First-principles data

Formula  Symmetry  Case  Theory  Remark  Total magnetic moment per atom [μB per atom]
CrTiAs  No. 189  -  DFT (r2SCAN)  -  0.70
Cr₄CoMgO₈  No. 216  -  r²SCAN+U  -  0.00
CuGe2O5  Pmma  -  DFT (r2SCAN)  -  0.00
InCoSc₂C  No. 123  -  DFT (r2SCAN)  -  0.00
VCoY₂N₄  No. 12  -  DFT (r2SCAN)  -  0.12
NiNb₂O₆ (nickel niobate)  No. 60  -  r²SCAN+U  the magnetic order is undecided  0.22
Co₂ScSi₂  No. 139  -  DFT-PBEsol  -  0.00
Al₉CoRuTa  No. 146  -  DFT-PBEsol  -  0.12
SrGe₂B₂O₈  No. 62  -  DFT (r2SCAN)  -  0.00
Zr3Cu4Ge2  P-62m  -  DFT (r2SCAN)  -  0.00
RbCuCrTe2  I-4m2  -  DFT (LDA)  -  0.80
Re₆Eu₄O₁₉  No. 197  -  DFT (r2SCAN)  -  0.89
MnAgO₂  No. 12  +2% biaxial strain in (100), no Poisson relaxation  TPSS  not the ground state  1.00
BN  F-43m  -  r²SCAN+rVV10  -  0.00
Mn₁₂Hf₂P₇  No. 174  -  DFT (r2SCAN)  -  0.00
GdICl₂  No. 12  -  r²SCAN+rVV10  -  0.00
NiNa₅O₂S  No. 123  -  DFT (r2SCAN)  -  0.00
CoCuGa2  Fm-3m  -  DFT (r2SCAN)  -  0.00
Au₅Ba₈  No. 12  -  DFT (r2SCAN)  -  0.00
NpRb₂F₆  No. 162  -  r²SCAN+U  -  0.33
AgRhBaH₆  No. 216  -  DFT (r2SCAN)  -  0.00
Zn₄Co₃  No. 166  -  DFT (LDA)  -  0.46
NpPaK₂Te₄  No. 10  -  r²SCAN+rVV10  -  0.75
Ni₂PtCoN  No. 123  -  PBEsol+SOC  not the ground state  0.00
Gd3Y5O12  P1  -  DFT (r2SCAN)  -  0.35
BaLu2O4  Pnma  -  DFT (r2SCAN)  -  0.00
fluorite-type PtSn2  Fm-3m  -  r²SCAN+rVV10  -  0.00
C₃₂H₂₈Br₂CuN₄  No. 2  -  r²SCAN+rVV10  -  0.01
Cr₃Sr₂As₂O₂  No. 139  -  DFT (r2SCAN)  -  0.00
Zr₈C₄N₃  No. 12  -  DFT-PBEsol  -  0.00
AlCu₂La₅  No. 140  -  DFT (r2SCAN)  -  0.09
PtRhFe  No. 63  -  DFT (r2SCAN)  -  1.42